First-principles data

Sc6CoP2 [P-62m] was studied in r²SCAN, where its 450 nm reflectance equals 39 %, its 550 nm reflectance equals 46 %, its 633 nm reflectance equals 48 % and its 650 nm reflectance equals 48 %.
Sc2MoRu3 [Cmmm] was studied in r²SCAN, where its 450 nm reflectance equals 57 %, its 550 nm reflectance equals 61 %, its 633 nm reflectance equals 61 % and its 650 nm reflectance equals 61 %.
Within r2SCAN+rVV10, La4ScTe5 [R-3m] is found to have a 450 nm reflectance of 14 %, a 550 nm reflectance of 18 %, a 633 nm reflectance of 24 % and a 650 nm reflectance of 25 %.
Within r2SCAN+rVV10, Y2GaSb [Cmcm] is found to have a 450 nm reflectance of 40 %, a 550 nm reflectance of 43 %, a 633 nm reflectance of 42 % and a 650 nm reflectance of 41 %.
Within r²SCAN, MgAu5Zn4 [P4/mmm] is found to have a 450 nm reflectance of 75 %, a 550 nm reflectance of 73 %, a 633 nm reflectance of 75 % and a 650 nm reflectance of 75 %.
Nb3VC2P2 [P3m1] was studied in r²SCAN, where its 450 nm reflectance equals 48 %, its 550 nm reflectance equals 50 %, its 633 nm reflectance equals 54 % and its 650 nm reflectance equals 54 %.
CeSbN [P4/nmm] was studied in r²SCAN, where its 450 nm reflectance equals 44 %, its 550 nm reflectance equals 54 %, its 633 nm reflectance equals 50 % and its 650 nm reflectance equals 49 %.
MgPdAu2 [P4/mmm] was studied in r²SCAN, where its 450 nm reflectance equals 51 %, its 550 nm reflectance equals 60 %, its 633 nm reflectance equals 69 % and its 650 nm reflectance equals 70 %.
Ti3CoN [Cmcm] was studied in r²SCAN, where its 450 nm reflectance equals 51 %, its 550 nm reflectance equals 50 %, its 633 nm reflectance equals 52 % and its 650 nm reflectance equals 52 %.
Within r²SCAN, YCuGa [C2/m] is found to have a 450 nm reflectance of 39 %, a 550 nm reflectance of 49 %, a 633 nm reflectance of 55 % and a 650 nm reflectance of 56 %.
SrAgZnAl2 [Imm2] was studied in r²SCAN, where its 450 nm reflectance equals 53 %, its 550 nm reflectance equals 57 %, its 633 nm reflectance equals 62 % and its 650 nm reflectance equals 62 %.
Within r2SCAN+rVV10, Ba2Bi4Sb [I4/mmm] is found to have a 450 nm reflectance of 58 %, a 550 nm reflectance of 65 %, a 633 nm reflectance of 78 % and a 650 nm reflectance of 79 %.
ZnInSb [Pnma] was studied in r2SCAN+rVV10, where its 450 nm reflectance equals 74 %, its 550 nm reflectance equals 73 %, its 633 nm reflectance equals 68 % and its 650 nm reflectance equals 68 %.
Within r²SCAN, LiLa2Ir4Ge3 [P-4m2] is found to have a 450 nm reflectance of 49 %, a 550 nm reflectance of 52 %, a 633 nm reflectance of 48 % and a 650 nm reflectance of 47 %.
Y4Ni3Ga [Pmm2] was studied in r²SCAN, where its 450 nm reflectance equals 54 %, its 550 nm reflectance equals 56 %, its 633 nm reflectance equals 58 % and its 650 nm reflectance equals 58 %.
Sr2PtAs2 [C2/m] was studied in r2SCAN+rVV10, where its 450 nm reflectance equals 38 %, its 550 nm reflectance equals 34 %, its 633 nm reflectance equals 35 % and its 650 nm reflectance equals 34 %.